Calculated properties

AuLaCaSSe2 (Cmcm) by WC => calculated band gap E_g 1.17 eV
AlAsP (P fraction 0.3125)–InGaAs (In fraction 0.0625) heterointerface grown on GaAs(001) by HSE06 + SOC => E_c(In0.0625Ga0.9375As) - E_c(AlAs0.6875P0.3125) -0.026 eV, E_v(AlAs0.6875P0.3125) - E_v(In0.0625Ga0.9375As) -0.712 eV, calculated E_g(AlAs0.6875P0.3125) 1.930 eV, calculated E_g(In0.0625Ga0.9375As) 1.191 eV
Ti2HfMg3N6 (C2/m) by r²SCAN => conduction-band effective mass 0.47 m₀
LiCa2Pd3 (R-3m) by r²SCAN => magnetic moment per atom 0.00 μB per atom
Ga2Y3 (I4/mcm) by r²SCAN => energy above hull (E_hull) 0.0 meV per atom, cohesion energy 4.26 eV per atom, density ρ 5.35 g/cm³
In3SbTe2 (Immm) by r2SCAN+rVV10 => CIELAB lightness 80, a* coordinate in CIELAB color space -4, CIELAB b* (+ yellow, − blue) -5, CIELAB chroma C* 6
V4MnRu (Cmmm) by r²SCAN => V-3d N(E_F) per eV per V atom 0.66, Mn-3d N(E_F) per eV per Mn atom 0.35, Ru-4d N(E_F) per eV per Ru atom 0.24
Ta2HfC2 (Immm), (010) surface, thickness t = 8.6 Å by r2SCAN+D3(BJ)+SOC => specific surface energy 2.66 J/m^2
BiLa2Sb2 (Immm) by GGA-PBEsol => V/N 30.7 Å³/atom
LuMoO4 (C2/c) by r2SCAN+U => dω/dP of the highest-frequency phonon 3.8 cm-1/GPa, Grüneisen constant of the highest-frequency vibration 0.82, minimum Grüneisen coefficient of vibrational modes with wavenumbers of at least 50 cm-1 -0.8, B 173 GPa
CaSr2SbN (P4/mmm) by r2SCAN+rVV10 => G 46.0 GPa, E-modulus 108 GPa, Poisson's ratio 0.17, density ρ 4.50 g/cm³, bulk modulus (K) 55.4 GPa, universal anisotropic index 0.08
δ′-niobium(III) nitride, biaxial ε_∥ = +1%, (11-20) plane by r²SCAN => lowest optical-branch frequency at the BZ center (negative for an imaginary mode) 166.9 1/cm
CaGe3Se4 (Pm) by HSEsol => calculated direct gap E_g^dir 0.82 eV, calculated E_gap with SO coupling 0.80 eV, density ρ 5.06 g/cm³, decomposition energy ΔE_d (compound minus competing phases) 58 meV per atom
K3SbO4 (P2/c) by r2SCANh => V/N 16.1 Å³/atom
GaWCo2 (P4/mmm) by r²SCAN => EFG tensor eigenvalue V_zz for Co 0.74 ×10²¹ V/m², EFG asymmetry parameter η at the Co site 0.00, abs(C_Q) for Co 7.53 MHz, maximum cobalt nuclear quadrupole resonance (NQR) frequency 1.61 MHz, EFG tensor eigenvalue V_zz for W 12.0 ×10²¹ V/m², EFG asymmetry parameter η at the W site 0.00
SnO (Pca21), electrons by r2SCAN + SOC => maximum S²σ/τ at 300 K 12 ×10¹⁰ W/(m K² s), maximum S²σ/τ at 600 K 43 ×10¹⁰ W/(m K² s), maximum S²σ/τ at 900 K 78 ×10¹⁰ W/(m K² s)
In0.875Ga0.125As0.375Sb0.625–indium antimonide heterointerface grown on In0.625Ga0.375Sb(001) by HSE06 + SOC (remark: a layer has next to no gap) => E_c(InSb) - E_c(In0.875Ga0.125As0.375Sb0.625) 0.416 eV, E_v(In0.875Ga0.125As0.375Sb0.625) - E_v(InSb) -0.212 eV, calculated E_g(In0.875Ga0.125As0.375Sb0.625) -0.090 eV, calculated E_g(InSb) 0.113 eV
InSbSe (Cm), I_Se center, 2a (0.89, 0, 0.22), allowed μ_i giving the lowest defect ΔH_f by r2SCAN+rVV10 with HSE06 band edges (remark: further charges may be stable) => ΔH_f (E_F = E_VBM + E_g/2) 0.94 eV
Sr2ZnMoO6 (Fm-3m), electrons by HSE06 + SOC => S (600 K, doping 1e+18 cm⁻³) -764 μV/K, S (600 K, doping 1e+19 cm⁻³) -566 μV/K, S (600 K, doping 1e+20 cm⁻³) -369 μV/K, S (600 K, doping 1e+21 cm⁻³) -181 μV/K
La2Bi2O7 (Fd-3m) by r²SCAN => plasma energy (minimum over polarisation directions) 1.74 eV, second-highest principal plasma energy divided by the highest 1, solar absorptance α_s (flat surface) 80 %, visible light transmittance of a film 10 nm thick 85 %, plasmonic FOM (−Re ε/Im ε) at 633 nm 0.00, optical reflectivity at a wavelength of 633 nm 15 %
Hf3Ni7As4 (C2/m) by r²SCAN => avg. Bader charge (Hf) 1.73 e, avg. Bader charge (Ni) -0.24 e, avg. Bader charge (As) -0.88 e
Zn4Pt5Rh (P4/mmm) by r²SCAN => CIELAB lightness 82, a* coordinate in CIELAB color space 0.00, CIELAB b* (+ yellow, − blue) 3, CIELAB chroma C* 3
ZrCl2 (P-1) by r2SCAN+rVV10 => shortest Zr–Cl bond length 2.48 Å
Pd8Mg2Si (Immm) by r²SCAN => avg. Bader charge (Mg) 1.61 e, avg. Bader charge (Pd) -0.55 e, avg. Bader charge (Si) 1.20 e